Ga1 Mg1 Na1 O3 [C2/c] | MACE-MPA-0 (machine-learned potential) | unit cell volume 296.7 Å³ | number of atoms in the cell 24
La3 Pd2 Si3 [Cmcm] | r²SCAN | cell volume 750.4 Å³ | number of formula units Z 4
Ge1 La1 Zn3 [Fmm2] | WC | volume of the unit cell 373.7 Å³ | number of atoms in the cell 20
CoNi [Fd-3m] | EAM (force field) | unit cell volume (Z = 16) 371.5 Å³ | volume per atom 11.61 Å³